Simulation summary

Calculations on C on O's site next to C on O's site in α-quartz SiO2 (space group P3221) with HSE06 hybrid DFT (remark: C_O–C_O(-4) may not be converged) yield a complex binding energy ((C_O-C_O)′′′′ formed from C_O′′ + C_O′′, energy cost of separating the pair) of -2.33 eV.
With HSE06 hybrid DFT, we obtain for an oxygen dopant on a nitrogen site paired with a carbon dopant on a gallium site in wurtzite GaN a complex binding energy ((C_Ga-O_N)•• formed from C_Ga• + O_N•, energy cost of separating the pair) of 0.65 eV and a complex binding energy ((C_Ga-O_N)• formed from C_Ga• + O_N• + e⁻, energy cost of separating the pair) of 1.32 eV.
Calculations on C on O's site next to Ti on Ga's site in beta-Ga2O3 (space group C2/m) with HSE06 hybrid DFT (remark: C_O–Ti_Ga(+6) has rearranged away from the named sites; C_O–Ti_Ga(+6) may not be converged; the host may rearrange around C_O–Ti_Ga(+6); C_O(+5) may not be converged) yield a complex binding energy ((C_O-Ti_Ga)•••••• formed from C_O••••• + Ti_Ga•, energy cost of separating the pair) of -1.39 eV.
Calculations on an oxygen-site vacancy paired with a gallium dopant on an aluminum site in alpha-Al₂O₃ with HSE06 hybrid DFT yield a complex binding energy (Fermi energy at the valence band edge, energy cost of separating the pair) of 0.07 eV, a complex binding energy (Fermi energy at mid-gap, energy cost of separating the pair) of 1.29 eV and a complex binding energy (neutral defects, energy cost of separating the pair) of 1.29 eV.
With HSE06 hybrid DFT, we obtain for hydrogen at an interstitial site paired with a chlorine dopant on an oxygen site in baddeleyite (ZrO₂) (remark: the host may rearrange around Cl_O(+3)) a complex binding energy (Fermi level at the host's own trapped hole's level, energy cost of separating the pair) of -0.25 eV.
With r2SCAN meta-GGA, we obtain for a titanium dopant on a hafnium site paired with an aluminum dopant on a zirconium site in Hf1 O4 Zr1 (space group #7) (ordered alloy) (remark: the host may rearrange around Al_Zr–Ti_Hf(+1)) a complex binding energy ((Al_Zr-Ti_Hf)• formed from Al_Zr× + Ti_Hf•, energy cost of separating the pair) of 0.19 eV.
Calculations on C on Si's site next to interstitial Na in diamond cubic Si (space group Fd-3m) with r2SCAN meta-GGA yield a complex binding energy ((C_Si-Naᵢ)• formed from C_Si× + Naᵢ•, energy cost of separating the pair) of -0.40 eV.
With PBE0, we obtain for a germanium dopant on an aluminum site paired with a calcium dopant on an aluminum site in 2H-AlN a complex binding energy ((Ca_Al-Ge_Al)•• formed from Ca_Al• + Ge_Al•, energy cost of separating the pair) of -0.14 eV, a complex binding energy ((Ca_Al-Ge_Al)• formed from Ca_Al× + Ge_Al•, energy cost of separating the pair) of 0.22 eV, a complex binding energy ((Ca_Al-Ge_Al)× formed from Ca_Al′ + Ge_Al•, energy cost of separating the pair) of 0.59 eV and a complex binding energy ((Ca_Al-Ge_Al)′′ formed from Ca_Al′ + Ge_Al′, energy cost of separating the pair) of -0.15 eV.
Calculations on a carbon interstitial paired with a boron dopant on a silicon site in 4H-SiC with r2SCAN meta-GGA yield a complex binding energy ((B_Si-Cᵢ)• formed from B_Si′ + Cᵢ••, energy cost of separating the pair) of 3.91 eV, a complex binding energy ((B_Si-Cᵢ)× formed from B_Si′ + Cᵢ•, energy cost of separating the pair) of 3.16 eV and a complex binding energy ((B_Si-Cᵢ)′ formed from B_Si′ + Cᵢ×, energy cost of separating the pair) of 1.98 eV.
Calculations on a tantalum dopant on a hafnium site paired with a lanthanum dopant on a hafnium site in monoclinic HfO₂ with r2SCAN meta-GGA yield a complex binding energy ((La_Hf-Ta_Hf)• formed from La_Hf× + Ta_Hf•, energy cost of separating the pair) of 0.18 eV, a complex binding energy ((La_Hf-Ta_Hf)× formed from La_Hf′ + Ta_Hf•, energy cost of separating the pair) of 0.33 eV, a complex binding energy ((La_Hf-Ta_Hf)′ formed from La_Hf′ + Ta_Hf×, energy cost of separating the pair) of 0.16 eV and a complex binding energy ((La_Hf-Ta_Hf)′′ formed from La_Hf′ + Ta_Hf′, energy cost of separating the pair) of -0.03 eV.
With HSE06 hybrid DFT, we obtain for a silicon-site vacancy paired with a carbon dopant on a silicon site in β-Si₃N₄ (space group #176) (remark: the host may rearrange around C_Si–v_Si(-2); C_Si–v_Si can rearrange into a lower defect; v_Si can rearrange into a lower defect) a complex binding energy ((C_Si-V_Si)′′ formed from C_Si× + V_Si′′, energy cost of separating the pair) of 1.41 eV.
With HSE06 hybrid DFT, we obtain for N on O's site next to interstitial H in alpha-quartz GeO2 (space group P3121) (remark: the host may rearrange around N_O(+2)) a complex binding energy (Fermi level at the host's own trapped hole's level, energy cost of separating the pair) of -1.79 eV.